When NbBiO5 (No. 85) is calculated with PET-OMat-S (machine-learned potential), the volume per atom is 14.8 Å³/atom.